Computed values

formula & space group & system & theory & remark & result \\
\hline
AlInN$_3$Sc & P3m1, #156 & neutral $\mathrm{V_{In}}$ center, 24-atom cell & r²SCAN & doubtful: the moment doesn't fit the electron count, so bands are partly filled on this k-mesh & total magnetic moment per cell 2.317 μB; largest on-site spin moment 0.198 μB \\
zircon-type lutetium orthoarsenate & - & neutral $\mathrm{V_{As}}$ center, 48-atom cell & GGA-PBE & - & total magnetic moment per cell 1 μB; largest on-site spin moment 0.356 μB \\
Ge$_3$Hf$_3$N$_8$ & Imm2, #44 & $\mathrm{C_{N}}$ center (next to 2 Ge and 2 Hf), 3.12% C & GGA-PBEsol & - & total magnetic moment per cell 1 μB; largest on-site spin moment 0.326 μB \\
WMoS3Se & P3m1 & Cl substituting for S (site 2 of 3), 16.7% Cl & r²SCAN & doubtful & total magnetic moment per cell 0.114 μB; largest on-site spin moment 0.080 μB \\
NbPS$_4$ & I$\bar{4}$, #82 & $\mathrm{Mo_{Nb}}$ center, 1 in 8 & GGA-PBEsol & doubtful & total magnetic moment per cell 1 μB \\
rock-salt potassium iodide & - & $\mathrm{Se_{I}}$ center, 1 in 16 & GGA-PBE & - & total magnetic moment per cell 0.998 μB; largest on-site spin moment 0.479 μB \\
Cd2MgZnS3Te & Pm & Tl substituting for Cd (next to 3 S and 1 Te), 1 in 8 & GGA-PBEsol & doubtful: the moment doesn't fit the electron count, so bands are partly filled on this k-mesh & total magnetic moment per cell 0.884 μB; largest on-site spin moment 0.136 μB \\
GeSi$_3$ & P3m1, #156 & neutral $\mathrm{V_{Ge}}$ center, 36-atom cell & r²SCAN & doubtful & total magnetic moment per cell 0.500 μB; largest on-site spin moment 0.170 μB \\
GaIn$_6$P$_7$ & R3m, #160 & neutral $\mathrm{V_{P}}$ center (site 2 of 7), 42-atom cell & PBE+D3(BJ) & doubtful & total magnetic moment per cell 0.131 μB; largest on-site spin moment 0.012 μB \\
O$_8$SiSnZn$_4$ & I$\bar{4}$, #82 & neutral $\mathrm{V_{Zn}}$ center, 28-atom cell & GGA-PBEsol & - & total magnetic moment per cell 2 μB; largest on-site spin moment 0.256 μB \\
S$_7$TeW$_4$ & P3m1, #156 & $\mathrm{Bi_{W}}$ center (site 2 of 4), 8.33% Bi & LDA & doubtful & total magnetic moment per cell 0.198 μB; largest on-site spin moment 0.047 μB \\
Mg$_2$N$_4$SiSn & I$\bar{4}$, #82 & $\mathrm{In_{Si}}$ center, 1 in 4 & PBE+D3 & doubtful & total magnetic moment per cell 0.000 μB; largest on-site spin moment 0.000 μB \\
W4S3Se5 & P3m1 & Ta substituting for W (site 4 of 4), 1 in 12 & PBE+D3(BJ) & doubtful & total magnetic moment per cell 0.099 μB; largest on-site spin moment 0.018 μB \\
Al$_3$As$_2$BSb$_2$ & Pmm2, #25 & $\mathrm{Ge_{B}}$ center, 1 in 4 & GGA-PBE & doubtful & total magnetic moment per cell 0.260 μB; largest on-site spin moment 0.040 μB \\
H2CdO2 & P-3m1 & Ag substituting for Cd, 16.7% Ag & LDA & - & total magnetic moment per cell 1 μB; largest on-site spin moment 0.411 μB \\
CuCNSe & R3m & Cl substituting for Se, 1 in 8 & GGA-PBEsol & doubtful: the moment doesn't fit the electron count, so bands are partly filled on this k-mesh & total magnetic moment per cell 0.555 μB; largest on-site spin moment 0.041 μB \\
BiSb$_3$Te$_6$ & - & neutral $\mathrm{Sb_{Te}}$ center (site 3 of 6) in a sheet, 20-atom cell & BLYP & doubtful & total magnetic moment per cell 0.295 μB; largest on-site spin moment 0.031 μB \\
eulytine (bismuth orthosilicate) & - & neutral $\mathrm{V_{Si}}$ center, 38-atom cell & GGA-PBEsol & - & total magnetic moment per cell 4.002 μB; largest on-site spin moment 0.564 μB \\
SrTiO3 & P4/mmm & neutral Sr vacancy, under +1.5% of biaxial strain in the (001) plane, 30-atom cell & GGA-PBEsol & doubtful & total magnetic moment per cell 0.412 μB; largest on-site spin moment 0.037 μB \\
Mo$_2$STe$_3$ & P3m1, #156 & neutral $\mathrm{V_{Mo}}$ center (next to 3 S and 3 Te), 24-atom cell & GGA-PBE & doubtful & total magnetic moment per cell 0.366 μB; largest on-site spin moment 0.066 μB \\
ZnSiN2 & P3m1 & neutral Cu interstitial, 36-atom cell & GGA-PBEsol & - & total magnetic moment per cell 1 μB; largest on-site spin moment 0.229 μB \\
nickel(II) orthosilicate & Fd$\bar{3}$m, #227 & $\mathrm{Ge_{Si}}$ center, 1 in 4 & GGA-PBEsol & - & total magnetic moment per cell 16 μB; largest on-site spin moment 1.550 μB \\